DFT results

- GeSi3O8 (Pmmm): SevenNet-l3i5 (machine-learned potential) cell volume V 101.0 Å³, number of formula units Z 1
- BAsO3 (P1): r2SCAN cell volume V (15 atoms) 349.2 Å³, volume per atom 23.28 Å³